First-principles data

Compound  Symmetry  Theory  Field gradient Vzz (V) [×10²¹ V/m²]  Field gradient's asymmetry (V)  Quadrupole coupling size (V) [MHz]  Highest NQR line (V) [MHz]  Field gradient Vzz (Co) [×10²¹ V/m²]
VCoNiIr  Pmmm  r2SCAN  1.47  0.16  1.85  0.395  2.07